Calculated properties

PBEsol + spin-orbit coupling run on Ta4N5 (space group I4/m) finished: plasma energy = 5.4 eV, root mean square Fermi speed = 0.86 ×10⁶ m/s, states of both spins at Fermi level = 0.17 per eV per atom, electron phonon coupling lambda = 0.70, transport electron phonon coupling = 1.01, phonon energy below which half of the transport coupling lies = 16 meV